Computed values

Task: estimate the DFT (PBE) result for CdCo<sub>3</sub>O<sub>4</sub> (space group P3m1) (remark: not the ground state).
Answer: volume of the conventional unit cell (Z = 1) 103.3 Å³

Q: What does DFT (r2SCAN) give for PbCl<sub>3</sub> (space group Fm-3m)?
A: The cell volume (Z = 8) is 1240 Å³ and the volume per atom is 38.76 Å³.

Q: What does DFT (PBEsol) give for Ni<sub>4</sub>Mn<sub>3</sub>Fe (space group I4/mmm)?
A: The conventional cell volume is 184.2 Å³, the number of formula units Z is 2 and the volume per atom is 11.51 Å³.

Q: What does PET-OMat-S (machine-learned potential) give for ZrAu (space group Pmma)?
A: The conventional cell volume (Z = 2) is 79.11 Å³.

Q: What does hybrid DFT (HSE06) give for CsCaBi (space group P4/nmm)?
A: The unit cell volume is 274.7 Å³ and the number of formula units Z is 2.

Task: estimate the DFT (LDA) result for Ga2NAs (space group P3m1).
Answer: conventional cell volume 195.6 Å³ and number of atoms in the cell 12

Task: estimate the PBE+D3 result for Ga3NAs2 (space group I-4m2).
Answer: cell volume V 227.3 Å³ and number of formula units Z 2

Task: estimate the DFT (r2SCAN) result for Gd<sub>4</sub>NiSi<sub>3</sub>O<sub>13</sub> (space group P6<sub>3</sub>).
Answer: cell volume V (42 atoms) 503.2 Å³

Task: estimate the r2SCAN+D3(BJ) result for TaSeTe (space group P3m1).
Answer: cell volume V 73.53 Å³ and number of atoms in the cell 3

Q: What does RPBE give for TaMnNiAl (space group F-43m)?
A: The volume of the conventional unit cell (Z = 4) is 218.4 Å³.

Q: What does SevenNet-0 (machine-learned potential) give for RuMo<sub>4</sub>Ni (space group P3m1)?
A: The unit cell volume is 89.30 Å³ and the number of formula units Z is 1.

Q: What does hybrid DFT (HSE06) give for NiTiTeO6 (space group P312)?
A: The unit cell volume is 98.28 Å³ and the number of formula units Z is 1.

Task: estimate the DFT (r2SCAN) result for Sm<sub>6</sub>CrO<sub>12</sub> (space group R-3).
Answer: unit cell volume (hexagonal axes) 808.3 Å³ and number of atoms in the cell 57

Q: What does r2SCAN+D3(BJ) give for CaAuCuSi<sub>2</sub> (space group F222)?
A: The conventional cell volume is 342.3 Å³ and the number of formula units Z is 4.

Q: What does PET-OMat-S (machine-learned potential) give for Lu<sub>3</sub>CAs (space group Cmcm)?
A: The unit cell volume (Z = 4) is 403.1 Å³.

Task: estimate the r2SCAN+D3(BJ)-ATM result for C<sub>13</sub>H<sub>10</sub>N<sub>4</sub>O<sub>5</sub> (space group C2).
Answer: unit cell volume 615.8 Å³, number of formula units Z 2 and volume per atom 9.622 Å³